Within PBEsol, InGa3ScAlN6 in R3 is found to have a conventional cell volume (hexagonal axes) of 441.9 Å³, a number of atoms in the cell of 36 and a volume per atom of 12.27 Å³. Within r2SCAN, Zr2Pd3Ag in No. 99 is found to have a conventional cell volume of 105.4 Å³ and a number of atoms in the cell of 6. Within MACE-MPA-0 (machine-learned potential), HfTaNb2Si8 in No. 44 is found to have a unit cell volume (Z = 2) of 363.9 Å³ and a volume per atom of 15.16 Å³. Within r2SCAN, Ba2Au3Ga in Pmm2 is found to have a volume of the unit cell of 169.2 Å³, a number of formula units Z of 1 and a volume per atom of 28.20 Å³. NaCrTe2 in No. 164 was studied in PET-OMat-S (machine-learned potential), where its conventional cell volume equals 106.0 Å³ and its number of formula units Z equals 1. Within PET-OMat-S (machine-learned potential), Li7Mn4CoO12 in No. 5 (remark: not the ground state) is found to have a unit-cell volume of 424.5 Å³ and a number of atoms in the cell of 48. ScNiC2 in No. 129 was studied in OFR2, where its unit cell volume equals 80.86 Å³ and its number of formula units Z equals 2. Within PET-MAD-S 1.6 (machine-learned potential), Ge8S3Se5 in No. 12 is found to have a conventional cell volume of 686.8 Å³ and a number of formula units Z of 2.